First-principles data

PBEsol predicts that As3 Ga4 P1 [I-42m, no. 121] has a lowest optical phonon frequency at Γ (imaginary shown as negative) of 78.07 1/cm, a direction-averaged CLTE at room temperature of 5.411 ×10⁻⁶ K⁻¹, a macroscopic Grüneisen parameter at room temperature of 0.696, an isobaric heat capacity at room temperature of 183.92 J/(mol K) and an entropy at 298.15 K of 252.00 J/(mol K).